compound & space group & case & method & result \\
\hline
(100) KEuPdO$_{3}$ surface & C2/m, #12 & O-terminated, with EuO beneath & r2SCAN & surface energy 0.65 J/m² \\
InAl4P4As & R3m & -1% uniaxial strain along [1-100] & PBEsol & elastic strain energy 0.754 meV per atom; tension-positive uniaxial stress -1.101 GPa \\